First-principles data

Compound; Space group; Method; Remark; Result
PdAg2Au3; Fddd; r2SCAN; -; ρ × λ (worst axis) 13.2 ×10⁻¹⁶ Ω m²
tetragonal Ni₂Ag₃F₇; I4/mmm; r²SCAN+U; has imaginary modes; "phonon ω_min (imaginary modes negative) -116 cm^-1; maximum phonon wavenumber 569 cm^-1; highest LO phonon frequency at Γ 549 cm^-1"
cubic RhF₃; Fd-3m; HSE06; -; "computed smallest valence-to-conduction band separation at the same k-point 3.18 eV; computed SOC-corrected band gap 3.06 eV; computed direct band gap with SOC 3.06 eV"
Ti4Ni2Pt3; C2/m; r2SCAN; -; "number of electrons in occupied 3d states per Ti atom 2.9; band center ε_3d − E_F of occupied Ti states -2.24 eV; number of electrons in occupied 3d states per Ni atom 8.8; band center ε_3d − E_F of occupied Ni states -2.03 eV; number of electrons in occupied 5d states per Pt atom 8.9; band center ε_5d − E_F of occupied Pt states -4.21 eV"